Simulation summary

Calculations on Sn on Hf's site next to interstitial O in monoclinic HfO2 (P21/c) with PBE0 yield a binding energy (positive if they attract) (Sn_Hf(0) + O_i(+2) → Sn_Hf–O_i(+2)) of 0.13 eV, a binding energy (positive if they attract) (Sn_Hf(0) + O_i(+1) → Sn_Hf–O_i(+1)) of 0.10 eV, a binding energy (positive if they attract) (Sn_Hf(0) + O_i(0) → Sn_Hf–O_i(0)) of -0.02 eV and a binding energy (positive if they attract) (Sn_Hf(0) + O_i(-2) → Sn_Hf–O_i(-2)) of 0.06 eV.
Calculations on Bi<sub>2</sub>OSe<sub>2</sub> (No. 129) (at 300 K) with r²SCAN+rVV10 yield a cubic forces at classical thermal displacements percent of harmonic of 19, a four phonon percent of heat carrying phonons scattering of 15 and a tunnelling percent of conductivity of 10.
With r²SCAN+U+rVV10, we obtain for CuSi<sub>2</sub>O<sub>5</sub> (No. 2) a shear modulus of 27 GPa and a Young's modulus of 63 GPa.
Calculations on the (010) facet of ZrHf<sub>3</sub>C<sub>2</sub>N<sub>2</sub> (No. 12) (4.9 Å film) with DFT (PBEsol) yield a work function of 3.44 eV.
Calculations on the (100) facet of RhNi<sub>2</sub>Fe (No. 123) (outermost layer NiRh, subsurface FeNi) with r2SCAN meta-GGA yield a work function of 4.68 eV.
Calculations on neutral V<sub>N</sub> in Nb<sub>6</sub>Zr<sub>13</sub>Hf<sub>8</sub>N<sub>27</sub> (No. 225) (N-rich) with r2SCAN meta-GGA yield a formation energy of 0.24 eV.
With HSE06 hybrid DFT, we obtain for Ca<sub>3</sub>SbP (No. 63) a theoretical least direct gap of 1.09 eV, a theoretical band gap with spin-orbit coupling of 1.04 eV and a theoretical least direct gap with spin-orbit coupling of 1.05 eV.
With r2SCAN meta-GGA, we obtain for the (101) surface of Li2MgAl5 (I4/mmm) a surface energy of 0.72 J/m2.
With r²SCAN+rVV10, we obtain for cubic C (110) on orthorhombic Sc<sub>2</sub>Se<sub>3</sub> (001) a shortest distance across of 2.01 Å.
With HSE06 hybrid DFT, we obtain for Zr<sub>2</sub>SiN<sub>4</sub> (No. 227) a theoretical band gap of 0.00 eV.
Calculations on FeC2N2S2 (C2/m) with r2SCAN meta-GGA (remark: not the ground state; doubtful: it includes the strain energy of another functional's geometry) yield a formation energy of 0.07 eV/atom.
With r²SCAN+rVV10 with HSE06 band edges, we obtain for K<sub>i</sub> in antifluorite potassium chloroplatinate (remark: further charges may be stable) a zero phonon line (hole capture at charge 0) of 2.21 eV, a relaxation energy (hole capture at charge 0) of 0.90 eV, a mean phonon energy (hole capture at charge 0) of 26 meV, a lower bound on the Huang Rhys factor (hole capture at charge 0) of 34.6, a classical barrier to nonradiative capture (hole capture at charge 0) of 0.47 eV and an emission peak if radiative (hole capture at charge 0) of 1.30 eV.
Calculations on MgFe2O4 (P4122) with r²SCAN+SOC yield a magnetic anisotropy constant of 0.10 MJ/m³. When MgFe2O4 (spinel, Fd-3m) is measured, the magnetic anisotropy constant is -0.0025 MJ/m³ (298 K, K1).
With r²SCAN+SOC, we obtain for hole carriers in Bi<sub>3</sub>AsS<sub>3</sub> (No. 11) (remark: The undoped crystal's own electrons and holes change the coefficient by 10 μV/K or more up to 10¹⁹ per cm³ at 300 K, up to 10²⁰ at 600 K and up to 10²⁰ at 900 K, and the second set's often at heavier doping and lower temperature too. Those values hang on the gap, and on giving electrons and holes the same relaxation time. r2SCAN usually makes a gap too narrow. HSE06 gives these bands a gap of 0.05 eV) a Seebeck coefficient at 900 K (doping 1e+18 per cm³) of 7 μV/K, a Seebeck coefficient at 900 K (doping 1e+19 per cm³) of 27 μV/K, a Seebeck coefficient at 900 K (doping 1e+20 per cm³) of 143 μV/K and a Seebeck coefficient at 900 K (doping 1e+21 per cm³) of 100 μV/K.
Calculations on Pt<sub>3</sub>Rh<sub>3</sub>W<sub>2</sub> (No. 6) with r2SCAN meta-GGA yield a resistivity times mean free path along worst axis of 15.8 ×10⁻¹⁶ Ω m².
Calculations on MnSbSe<sub>4</sub> (No. 10) with r²SCAN+rVV10 yield a field gradient Vzz (Mn) of 0.83 ×10²¹ V/m², a field gradient's asymmetry (Mn) of 0.83, a quadrupole coupling size (Mn) of 6.65 MHz, a highest NQR line (Mn) of 1.81 MHz, a field gradient Vzz (Sb) of 2.38 ×10²¹ V/m² and a field gradient's asymmetry (Sb) of 0.39.
With HSE06 hybrid DFT, we obtain for CaBi2GeO6 (R3) a theoretical smallest direct gap of 4.268 eV and a median energy of the optical transitions of 7.359 eV.
Calculations on Ga<sub>16</sub>Ru<sub>7</sub>Sc<sub>6</sub> (No. 225) with r2SCAN meta-GGA yield a bulk modulus of 132 GPa.
Calculations on V<sub>In</sub> in InSiTe<sub>3</sub> (No. 12) (in the growth that favours it most) with r²SCAN+rVV10 with HSE06 band edges (remark: further charges may be stable) yield a formation energy with Fermi level in mid gap of 1.80 eV.
With r²SCAN+rVV10, we obtain for Cs2TlCu2Br7 (I4/mmm) a formation energy of -1.06 eV/atom.
Calculations on C10H10Br4Cl2N2O2U (P-1) with r²SCAN+rVV10 yield a field gradient Vzz (N) of 1.78 ×10²¹ V/m², a field gradient's asymmetry (N) of 0.88, a quadrupole coupling size (N) of 0.881 MHz, a highest NQR line (N) of 0.854 MHz, a field gradient Vzz (U) of 65.6 ×10²¹ V/m² and a field gradient's asymmetry (U) of 0.12.
Calculations on Ni<sub>2</sub>Sc<sub>5</sub>Si (No. 140) with r2SCAN meta-GGA yield a nearest neighbours (Ni–Ni) of 2.53 Å, a nearest neighbours (Sc–Ni) of 2.68 Å and a nearest neighbours (Sc–Si) of 2.92 Å.
Calculations on Ru substituting for Co (site 1 of 3) in Co3NiAl3 (R3m) (16.7% Ru) with r2SCAN meta-GGA yield a density of states within about 0.4 eV of the Fermi level of 0.754 states/eV per atom, a spin polarisation near the Fermi level of -48.20 % and a largest spin moment on one atom of 1.780 μB.
With r²SCAN+rVV10, we obtain for the (10-14) facet of ScKS<sub>2</sub> (No. 166) a surface energy of 0.50 J/m2.